* triclinic Li₄MnFe₃(BO₃)₄ (P1): r2SCAN+U nearest-neighbour B–O distance 1.37 Å, nearest-neighbour Li–O distance 1.88 Å, nearest-neighbour Fe–O distance 1.97 Å, nearest-neighbour Mn–O distance 2.06 Å
* TaFeRuZn (F-43m): DFT-r2SCAN nearest-neighbour Fe–Zn distance 2.63 Å, nearest-neighbour Ta–Fe distance 2.63 Å, nearest-neighbour Ta–Ru distance 2.63 Å
* SrLaGa2 (Amm2): DFT-r2SCAN shortest Ga–Ga distance 2.65 Å, nearest-neighbour La–Ga distance 3.26 Å, nearest-neighbour Sr–Ga distance 3.31 Å
* triclinic C₉H₁₃ClN₂O₅ (P-1): r2SCAN+rVV10 nearest-neighbour H–N distance 1.02 Å, nearest-neighbour C–H distance 1.08 Å, nearest-neighbour C–O distance 1.24 Å, shortest C–C distance 1.38 Å, nearest-neighbour O–Cl distance 1.44 Å